First-principles data

r²SCAN+rVV10 shifted to the HSE06 gap predicts that monoclinic Cs4Rb3AgCl8 (space group C2/m) has a photon energy hν at the 1 per micron onset of direct absorption of 5.79 eV, a calculated excess of the optical onset over the energy gap of 1.12 eV, a photon energy hν at the 10 per micron onset of direct absorption of 6.39 eV, a linear absorption coefficient (direct transitions, 589 nm) of 0.00 per μm and a theoretical maximum power conversion efficiency of a 0.5 μm thick solar cell from direct absorption of 0.0 %.

r²SCAN+U shifted to the HSE06 gap gives huntite-type lanthanum iron borate a photon energy hν at the 1 per micron onset of direct absorption of 3.81 eV, a calculated excess of the optical onset over the energy gap of 0.12 eV, a photon energy hν at the 10 per micron onset of direct absorption of 4.17 eV, a linear absorption coefficient (direct transitions, 589 nm) of 0.00 per μm and a theoretical maximum power conversion efficiency of a 0.5 μm thick solar cell from direct absorption of 0.3 %.

r²SCAN+rVV10 shifted to the HSE06 gap gives orthorhombic FrH2Cl (space group Pmmn) a photon energy hν at the 1 per micron onset of direct absorption of 6.46 eV, a calculated excess of the optical onset over the energy gap of 0.24 eV, a photon energy hν at the 10 per micron onset of direct absorption of 6.77 eV, a linear absorption coefficient (direct transitions, 589 nm) of 0.00 per μm and a theoretical maximum power conversion efficiency of a 0.5 μm thick solar cell from direct absorption of 0.0 %.

r²SCAN shifted to the HSE06 gap gives triclinic Ba4Pt3O9 (space group P1) a photon energy hν at the 1 per micron onset of direct absorption of 3.58 eV, a calculated excess of the optical onset over the energy gap of 0.25 eV, a photon energy hν at the 10 per micron onset of direct absorption of 4.05 eV, a linear absorption coefficient (direct transitions, 589 nm) of 0.00 per μm and a theoretical maximum power conversion efficiency of a 0.5 μm thick solar cell from direct absorption of 1.0 %.

r²SCAN+rVV10 shifted to the HSE06 gap predicts that monoclinic RbAlS3 (space group Cc) has a photon energy hν at the 1 per micron onset of direct absorption of 3.77 eV, a calculated excess of the optical onset over the energy gap of 0.22 eV, a photon energy hν at the 10 per micron onset of direct absorption of 5.40 eV, a linear absorption coefficient (direct transitions, 589 nm) of 0.00 per μm and a theoretical maximum power conversion efficiency of a 0.5 μm thick solar cell from direct absorption of 0.4 %.

r²SCAN+U shifted to the HSE06 gap predicts that tetragonal MgNiO2 (space group I4_1/amd) has a photon energy hν at the 1 per micron onset of direct absorption of 5.26 eV, a calculated excess of the optical onset over the energy gap of 0.26 eV, a photon energy hν at the 10 per micron onset of direct absorption of 5.42 eV, a linear absorption coefficient (direct transitions, 589 nm) of 0.00 per μm and a theoretical maximum power conversion efficiency of a 0.5 μm thick solar cell from direct absorption of 0.0 %.

r²SCAN shifted to the HSE06 gap gives monoclinic PbBi2F8 (space group C2/m) a photon energy hν at the 1 per micron onset of direct absorption of 5.93 eV, a calculated excess of the optical onset over the energy gap of 0.20 eV, a photon energy hν at the 10 per micron onset of direct absorption of 6.19 eV, a linear absorption coefficient (direct transitions, 589 nm) of 0.00 per μm and a theoretical maximum power conversion efficiency of a 0.5 μm thick solar cell from direct absorption of 0.0 %.

r²SCAN shifted to the HSE06 gap gives triclinic KAlSi3O8 (space group P-1) a photon energy hν at the 1 per micron onset of direct absorption of 7.77 eV, a calculated excess of the optical onset over the energy gap of 0.89 eV, a photon energy hν at the 10 per micron onset of direct absorption of 8.81 eV, a linear absorption coefficient (direct transitions, 589 nm) of 0.00 per μm and a theoretical maximum power conversion efficiency of a 0.5 μm thick solar cell from direct absorption of 0.0 %.

r²SCAN shifted to the HSE06 gap gives monoclinic RbGa(SeO4)2 (space group C2/m) a photon energy hν at the 1 per micron onset of direct absorption of 5.54 eV, a calculated excess of the optical onset over the energy gap of 0.49 eV, a photon energy hν at the 10 per micron onset of direct absorption of 6.44 eV, a linear absorption coefficient (direct transitions, 589 nm) of 0.00 per μm and a theoretical maximum power conversion efficiency of a 0.5 μm thick solar cell from direct absorption of 0.0 %.

r²SCAN shifted to the HSE06 gap predicts that trigonal NaLiPtF6 (space group P-31c) has a photon energy hν at the 1 per micron onset of direct absorption of 4.97 eV, a calculated excess of the optical onset over the energy gap of 0.08 eV, a photon energy hν at the 10 per micron onset of direct absorption of 5.12 eV, a linear absorption coefficient (direct transitions, 589 nm) of 0.00 per μm and a theoretical maximum power conversion efficiency of a 0.5 μm thick solar cell from direct absorption of 0.0 %.

r²SCAN shifted to the HSE06 gap gives Rb2K3TlF6 (space group C2/m) a photon energy hν at the 1 per micron onset of direct absorption of 5.31 eV, a calculated excess of the optical onset over the energy gap of 0.01 eV, a photon energy hν at the 10 per micron onset of direct absorption of 5.31 eV, a linear absorption coefficient (direct transitions, 589 nm) of 0.00 per μm and a theoretical maximum power conversion efficiency of a 0.5 μm thick solar cell from direct absorption of 0.0 %.

r²SCAN+U shifted to the HSE06 gap predicts that triclinic Ag2Mn3(P2O7)2 (space group P-1) has a photon energy hν at the 1 per micron onset of direct absorption of 4.61 eV, a calculated excess of the optical onset over the energy gap of 1.14 eV, a photon energy hν at the 10 per micron onset of direct absorption of 6.61 eV, a linear absorption coefficient (direct transitions, 589 nm) of 0.00 per μm and a theoretical maximum power conversion efficiency of a 0.5 μm thick solar cell from direct absorption of 0.1 %.

r²SCAN+rVV10 shifted to the HSE06 gap gives monoclinic RbBiZnS3 (space group P2_1/m) a photon energy hν at the 1 per micron onset of direct absorption of 3.02 eV, a calculated excess of the optical onset over the energy gap of 0.29 eV, a photon energy hν at the 10 per micron onset of direct absorption of 3.56 eV, a linear absorption coefficient (direct transitions, 589 nm) of 0.00 per μm and a theoretical maximum power conversion efficiency of a 0.5 μm thick solar cell from direct absorption of 3.9 %.

r²SCAN+rVV10 shifted to the HSE06 gap gives C10H8Cl2MnN2 (space group Pban) a photon energy hν at the 1 per micron onset of direct absorption of 3.09 eV, a calculated excess of the optical onset over the energy gap of 0.30 eV, a photon energy hν at the 10 per micron onset of direct absorption of 5.05 eV, a linear absorption coefficient (direct transitions, 589 nm) of 0.00 per μm and a theoretical maximum power conversion efficiency of a 0.5 μm thick solar cell from direct absorption of 1.7 %.

r²SCAN shifted to the HSE06 gap gives BaLa2ZnO5 (space group I4/mcm) a photon energy hν at the 1 per micron onset of direct absorption of 5.35 eV, a calculated excess of the optical onset over the energy gap of 0.69 eV, a photon energy hν at the 10 per micron onset of direct absorption of 5.83 eV, a linear absorption coefficient (direct transitions, 589 nm) of 0.00 per μm and a theoretical maximum power conversion efficiency of a 0.5 μm thick solar cell from direct absorption of 0.0 %.

r²SCAN+rVV10 shifted to the HSE06 gap gives triclinic C11H17ClPd (space group P-1) a photon energy hν at the 1 per micron onset of direct absorption of 4.28 eV, a calculated excess of the optical onset over the energy gap of 0.03 eV, a photon energy hν at the 10 per micron onset of direct absorption of 4.30 eV, a linear absorption coefficient (direct transitions, 589 nm) of 0.00 per μm and a theoretical maximum power conversion efficiency of a 0.5 μm thick solar cell from direct absorption of 0.0 %.